First-principles data

* CdCu2SiTe4 (#31): DFT (r2SCAN) unit-cell volume 448.4 Å³, number of atoms in the cell 16
* Al3Ga5C2O8 (P1): vdW-DF2 cell volume (18 atoms) 254.5 Å³, volume per atom 14.14 Å³
* Co4IrS8 (cobalt iridium sulfide) (#12): DFT (r2SCAN) conventional cell volume (Z = 2) 401.4 Å³
* Y2PtAs2 (yttrium platinum arsenide) (#194): DFT (r2SCAN) cell volume V (Z = 4) 443.4 Å³
* Fe2GeS4 (I-42m): DFT-PBEsol unit cell volume 264.4 Å³, number of formula units Z 2, volume per atom 18.88 Å³
* Li6AuSn intermetallic (#166): r2SCAN+rVV10 cell volume V (hexagonal axes, Z = 3) 394.6 Å³
* Ta3Mo3N4 (tantalum molybdenum nitride) (#99): DFT-PBE volume of the conventional unit cell 117.4 Å³, number of atoms in the cell 10, volume per atom 11.74 Å³
* Cd4Se3S (#215): PET-OMat-S (machine-learned potential) cell volume V 231.4 Å³, number of formula units Z 1